Calculated properties

crystal & symmetry & method & result \\
\hline
cubic SiC$_{2}$N$_{4}$(100)/orthorhombic Na$_{2}$PtO$_{2}$(010) stack & - & r2SCAN+rVV10 & shortest film–substrate distance 2.37 Å \\
RbAsS2 & Cc & DFT (LDA) & minimum optical phonon frequency ω$_{min}$ at the Γ point (imaginary modes negative) 37.92 cm-1 \\